Computed values

Sn2TeSe2S4 (C2) by r²SCAN+D3(BJ) => mass per unit volume 4.830 g/cc, average distance from each atom to its closest neighbor 2.612 angstrom, unit-cell parameter a 6.515 angstrom, lattice parameter b 11.27 angstrom, c-axis length 6.099 angstrom, cell angle beta (conventional cell) 90.07 degrees
tetragonal lanthanum nickel gold arsenide La2Ni4AuAs3 (P-4m2) by DFT-r2SCAN => mass per unit volume 8.93 g/cc
orthorhombic yttrium zinc oxide Y2Zn2O5 (Fdd2) by DFT-r2SCAN => mass per unit volume 5.39 g/cc, decomposition energy ΔE_d (compound minus competing phases) 77 meV atom⁻¹, cohesive energy 5.62 eV atom⁻¹
orthorhombic titanium tungsten nitride Ti2W3N5 (Amm2) by DFT-r2SCAN => mass per unit volume 12.08 g/cc, cohesive energy 6.75 eV atom⁻¹, DOS at the Fermi level 0.20 per eV per atom